Task: estimate the r2SCAN+rVV10 result for Y3NiTe (#12).
Answer: elastic tensor component C11 95.2 GPa, elastic tensor component C12 47.0 GPa, elastic tensor component C13 44.9 GPa, elastic tensor component C22 91.2 GPa, elastic tensor component C23 32.7 GPa and elastic tensor component C33 108 GPa

Task: estimate the r2SCAN result for BaMoO3(SeO3) (P21/c).
Answer: elastic tensor component C44 42.1 GPa, elastic tensor component C55 20.6 GPa, elastic tensor component C66 25.3 GPa, elastic tensor component C15 1.8 GPa, elastic tensor component C25 -0.8 GPa and elastic tensor component C35 -1.8 GPa

Task: estimate the r2SCAN result for BaSr4Al9 (#166).
Answer: elastic tensor component C11 93.2 GPa, elastic tensor component C12 22.9 GPa, elastic tensor component C13 20.3 GPa, elastic tensor component C33 89.3 GPa, elastic tensor component C44 34.9 GPa and elastic tensor component C14 6.5 GPa

Q: What does r2SCAN give for La2AgIn (#225)?
A: The elastic tensor component C11 is 59.8 GPa, the elastic tensor component C12 is 44.5 GPa and the elastic tensor component C44 is 24.2 GPa.